Simulation summary

BiCuS₂ (space group #62)
functional: r²SCAN+rVV10
elastic constant (C44): 28.6 GPa
elastic constant (C55): 22.1 GPa
elastic constant (C66): 26.9 GPa

Nb2Se3 (space group P21/m)
functional: r2SCAN
elastic constant (C46): 12.7 GPa

ScMo (space group #74)
functional: r2SCAN
elastic constant (C44): 42.6 GPa
elastic constant (C55): 51.0 GPa
elastic constant (C66): 58.6 GPa

C₁₈H₃₀CoN₈O₁₀ (space group #2)
functional: r²SCAN+rVV10
elastic constant (C24): -5.1 GPa
elastic constant (C25): 1.4 GPa
elastic constant (C26): 2.3 GPa
elastic constant (C34): -1.1 GPa
elastic constant (C35): -2.8 GPa
elastic constant (C36): 1.4 GPa

HfZr₂NiAu₂Al₃ (space group #38)
functional: r2SCAN
elastic constant (C11): 204 GPa
elastic constant (C12): 123 GPa
elastic constant (C13): 123 GPa
elastic constant (C22): 228 GPa
elastic constant (C23): 97.6 GPa
elastic constant (C33): 224 GPa

TiRhPtZn (space group #216)
functional: r2SCAN
remark: elastically unstable
elastic constant (C11): 87.7 GPa
elastic constant (C12): 269 GPa
elastic constant (C44): 95.4 GPa

IrAuZn₂ (space group #65)
functional: r2SCAN
elastic constant (C44): 94.7 GPa
elastic constant (C55): 70.9 GPa
elastic constant (C66): 87.8 GPa

Sr₃ZnGe₂O₈ (space group #164)
functional: r2SCAN
elastic constant (C11): 157 GPa
elastic constant (C12): 80.9 GPa
elastic constant (C13): 48.2 GPa
elastic constant (C33): 263 GPa
elastic constant (C44): 30.4 GPa
elastic constant (C14): 0.5 GPa

Mg4IrPt3 (space group P4/mmm)
functional: r2SCAN
remark: elastically unstable
elastic constant (C11): 119 GPa
elastic constant (C12): 177 GPa
elastic constant (C13): 117 GPa
elastic constant (C33): 207 GPa
elastic constant (C44): 90.0 GPa
elastic constant (C66): 95.4 GPa

Sc₃CoRu₂Ga₃ (space group #189)
functional: r2SCAN
elastic constant (C11): 187 GPa
elastic constant (C12): 124 GPa
elastic constant (C13): 104 GPa
elastic constant (C33): 154 GPa
elastic constant (C44): 56.8 GPa

KCeSiS₄ (space group #4)
functional: r²SCAN+rVV10
elastic constant (C11): 64.1 GPa
elastic constant (C12): 12.6 GPa
elastic constant (C13): 15.6 GPa
elastic constant (C22): 54.1 GPa
elastic constant (C23): 10.3 GPa
elastic constant (C33): 41.9 GPa

VPt9In2 (space group P4/mmm)
functional: r2SCAN
elastic constant (C11): 314 GPa
elastic constant (C12): 191 GPa
elastic constant (C13): 188 GPa
elastic constant (C33): 306 GPa
elastic constant (C44): 90.5 GPa
elastic constant (C66): 99.3 GPa